First-principles data

r2SCAN meta-GGA gives thiospinel CuCo<sub>2</sub>S<sub>4</sub> (wavelength: 248, thickness: 10) a difference in reflectivity between polarization directions at a wavelength of 248 nm of 0 points.